According to DFT (r2SCAN), the zirconium–fluorine complex (Zr<sub>Ga</sub>–F<sub>O</sub>) in β-Ga<sub>2</sub>O<sub>3</sub> has a lowest energy found relative to the nearest-neighbour configuration for defects 3.64 Å apart in charge state +2 of -0.10 eV.